Within DFT (PBEsol), disodium tungstate (space group Fd-3m) is found to have a unit cell volume of 759.2 Å³ and a number of atoms in the cell of 56.

Within r2SCAN meta-GGA, Sn₄SeS₃ (space group Pm) is found to have a cell volume of 207.2 Å³, a number of formula units Z of 1 and a volume per atom of 25.90 Å³.

K₂NaMoF₆ (space group Fm-3m) was studied in DFT (PBE), where its unit-cell volume (Z = 4) equals 646.8 Å³ and its volume per atom equals 16.17 Å³.

Ca2In3Sn (space group Cm) was studied in PET-OMAD-S (machine-learned potential), where its volume of the unit cell equals 320.1 Å³ and its number of atoms in the cell equals 12.

KHSe (space group R3m) was studied in DFT-LDA, where its unit cell volume (hexagonal axes) equals 204.2 Å³ and its number of formula units Z equals 3.

Sc₃S₄ (space group R-3m) was studied in r2SCAN meta-GGA, where its cell volume V (hexagonal axes, 21 atoms) equals 435.5 Å³.

Within DFT (PBE), Ti2MoWSi8 (space group C222) is found to have a volume of the conventional unit cell of 334.0 Å³ and a number of atoms in the cell of 24.

Within HSE06 hybrid DFT, LaZrCo₂Sn₂ (space group P-3m1) is found to have a unit cell volume of 125.0 Å³ and a number of formula units Z of 1.